First-principles data

## CuTaO$_3$ (R$\bar{3}$c, no. 167), element: O, hole: whole
r2SCAN results
offset of the first spectral maximum above the first inflection: 0.5 eV